Computed values

BaZn2(BO3)2 (P212121) by HSE -> calculated band gap Eg 5.21 eV
BiNiY (P63/mmc) by DFT-LDA -> atomic volume 20.8 Å³/atom
Sn2HgMgP4 (I-4), conduction-band electrons by HSE06 + SOC -> (PF/τ)_max (300 K, abs(S) ≥ 100 μV/K) 1.3 ×10¹⁰ W/(m K² s), (PF/τ)_max (600 K, abs(S) ≥ 100 μV/K) 3.5 ×10¹⁰ W/(m K² s)
Chevrel-phase Mo6ThS8 by HSE -> calculated band gap Eg 1.40 eV
WLaN3 (P4/mbm) by r²SCAN -> W–N nearest-neighbor distance 2.01 Å, La–N nearest-neighbor distance 2.64 Å
ScY5C4 (C2/m) by r²SCAN -> mass density 4.373 g/cc, ⟨dNN⟩ 2.398 Å, lattice parameter a 19.35 Å, cell parameter along the b axis 3.580 Å, cell parameter along the c axis 6.214 Å, ∠(a, c) of the conventional cell 108.5 deg
Zr2Ge2SbTe (Pmma) by r²SCAN -> magnetic moment per atom 0.00 μB/atom
Li2CuSb (F-43m), on the lattice of Li2PtSb by GGA-PBEsol -> calculated minimum direct band gap 0.979 eV
BaUO6PF (P21/c) by r²SCAN -> calculated direct gap Eg^dir 2.53 eV, calculated band-gap energy (incl. SOC) 2.24 eV
Pd2NiB (Pmma) by r²SCAN -> K0 203 GPa
CuBi3S5 (C2/m) by r2SCAN + SOC (remark: The undoped crystal's own electrons and holes change the coefficient by 10 μV/K or more up to 10¹⁹ per cm³ at 300 K, up to 10²⁰ at 600 K and up to 10²⁰ at 900 K, and the second set's often at heavier doping and lower temperature too. Those values, of which some even have their sign reversed, hang on the gap, and on giving electrons and holes the same relaxation time. r2SCAN usually makes a gap too narrow. HSE06 gives these bands a gap of 0.38 eV) -> undoped Seebeck coefficient α at room temperature (scattering rate ∝ DOS) -168 μV K⁻¹, undoped Seebeck coefficient α at 600 K (scattering rate ∝ DOS) -113 μV K⁻¹, undoped Seebeck coefficient α at 900 K (scattering rate ∝ DOS) -94 μV K⁻¹
Zr2CP (R-3m) by r²SCAN -> atomic volume 15.7 Å³/atom
NaTlMnCl4 (P21/m) by r2SCAN+U+rVV10 -> energy separation to the next valence band of the same spin 0.02 eV
Co3La2Ge (R-3m) by vdW-DF-cx -> DOS near EF (about ±0.2 eV) 0.728 states/eV per atom
IrCoFe6 (Cmmm) by r²SCAN -> small-sphere absorption in water over the 400–700 nm range 14 μm²/μm³, small-sphere absorption in water over the 700–1350 nm range 5.0 μm²/μm³
rhombohedral RbLuSe2(0001) on a rhombohedral CrGeTe3(0001) substrate by r2SCAN+rVV10 -> shortest interatomic distance across the interface 3.72 Å